a-Sr0.6Nd0.4O1.2/4H-SiC gate stack | r2SCAN (remark: a learned potential made the glass) | insulator density: 4.847 g cm⁻³ | ion-clamped dielectric constant of the insulator: 3.418
a-Nb2Si2O9/4H-SiC gate stack | r2SCAN (remark: a learned potential made the glass) | insulator density: 2.74 g cm⁻³ | ion-clamped dielectric constant of the insulator: 2.70
a-Hf0.7Ta0.3O1.84N0.2/GaN gate stack | r2SCAN (remark: a learned potential made the glass) | insulator density: 8.563 g cm⁻³ | ion-clamped dielectric constant of the insulator: 4.348
a-Mg0.5Si0.5O1.29N0.14/monolayer WS2 gate stack | r2SCAN (remark: a learned potential made the glass; this method failed its lab check) | insulator density: 2.527 g cm⁻³ | ion-clamped dielectric constant of the insulator: 2.503